Computed values

SrCa<sub>3</sub>Te<sub>4</sub> (Pm-3m) by PBEsol -> K<sub>0</sub> 39 GPa